Calculated properties

r²SCAN+U gives Cs4Co3F10 in P-1 (at 300 K) a lattice thermal conductivity of 0.75 W/(m K), an isotopically pure lattice thermal conductivity of 0.75 W/(m K), a lattice thermal conductivity in 100 nm grains of 0.68 W/(m K), a lattice thermal diffusivity of 0.37 mm²/s, an isochoric heat capacity of 2.05 MJ/(m³ K) and a heat capacity weighted anharmonic linewidth percent of frequency of 7.0.
r2SCAN gives Pb2YSbO6 in #12 a hole mass (along b) of 0.96 m_e, a hole mass (at 12° from a) of 1.4 m_e and a hole mass (at 12° from the normal to the ab plane) of 3.2 m_e.
r2SCAN predicts that Mn2FeInN in #123 has an elastic constant (C11) of 193 GPa, an elastic constant (C12) of 66.1 GPa, an elastic constant (C13) of 91.7 GPa, an elastic constant (C33) of 208 GPa, an elastic constant (C44) of 84.5 GPa and an elastic constant (C66) of 72.7 GPa.
r2SCAN predicts that LiYCuIn in #216 has an absorption of a small sphere in water (400 to 700 nm) of 13 μm²/μm³ and an absorption of a small sphere in water (700 to 1350 nm) of 5.0 μm²/μm³.
r2SCAN gives LaNbN2 in #62 a states at the Fermi level of 0.31 per eV per atom.
r²SCAN+rVV10 gives C10H8BrNO2 in P-1 a quadrupole coupling size (Br) of 531 MHz and a highest NQR line (Br) of 266 MHz.
r2SCAN gives amorphous Si45N39C16 at 2.666 g/cm³ (remark: a learned potential made the glass) a static dielectric constant of 9.371.
r2SCAN predicts that PaAs2 in P4/nmm has a mean interband ε2 from 800 to 2500 nm of 17.
MACE-MPA-0 (machine-learned potential) predicts that K2Li4SbAs in #25 (biaxial ε∥ = +2.25%, (001) plane) has an energy relative to the unstrained cell of 4.211 meV/atom and a mean in-plane stress, positive in tension of 1.146 GPa.
r2SCAN gives Ca2Ga3Si in #8 a permittivity at 633 nm (ε1) of 3.0 and a permittivity at 633 nm (ε2) of 19.
r²SCAN+U shifted to the HSE06 gap predicts that MgCrSiO5 in C2/c has a theoretical onset above band gap of 0.21 eV, an onset of direct absorption at 10 per μm of 2.13 eV and an efficiency of an ideal solar cell 0.5 μm thick by direct absorption of 23.5 %.
r²SCAN+rVV10 predicts that Ba3Pd2Bi4 in #12 has a states at Fermi level with spin-orbit coupling of 0.16 per eV per atom.
HSE06 predicts that In2AlP3 in #44 has a net magnetic moment of 0.00 μB per atom.
HSE06+SOC predicts that p-type carriers in monoclinic InSe has a highest power factor over relaxation time (with a coefficient of at least 100 microvolt per K, 300 K) of 6.6 ×10¹⁰ W/(m K² s) and a highest power factor over relaxation time (with a coefficient of at least 100 microvolt per K, 600 K) of 25 ×10¹⁰ W/(m K² s).
r²SCAN+SOC gives n-type carriers in BiZnO2F in #99 a highest power factor over relaxation time (300 K) of 2.7 ×10¹⁰ W/(m K² s), a highest power factor over relaxation time (600 K) of 7.4 ×10¹⁰ W/(m K² s) and a highest power factor over relaxation time (900 K) of 13 ×10¹⁰ W/(m K² s).
PBEsol predicts that Ag4InSnSb2 in #115 has a lattice constant a of 4.288 Å, a lattice constant c of 9.164 Å, a density of 8.953 g/cm³ and a mean distance to the nearest neighbour of 3.032 Å.